{"compound": "ZrMo3CN3", "space_group": "Amm2, No. 38", "method": "TM", "unit cell volume (Z = 2) [Å³]": 170.2, "volume per atom [Å³]": 10.63}
{"compound": "V3Ni12Zn", "space_group": "P4/mmm", "method": "DFT (r2SCAN)", "unit cell volume [Å³]": 174.6, "number of formula units Z": 1}
{"compound": "BaSn2Te3", "space_group": "C2/c, No. 15", "method": "DFT (LDA)", "remark": "doubtful", "cell volume V (Z = 4) [Å³]": 825.5, "volume per atom [Å³]": 34.39}
{"compound": "Cs6OTe2", "space_group": "Fm-3m, No. 225", "method": "N12", "unit cell volume (Z = 4) [Å³]": 1557}